Computed values

Crystal; Symmetry; Method; Result
InScO3; C2/m; SevenNet-0+D3(BJ) (machine-learned potential); unit cell volume (20 atoms) 255.8 Å³
AlWO4; Pmn21; GGA-PBEsol; unit cell volume (Z = 4) 260.6 Å³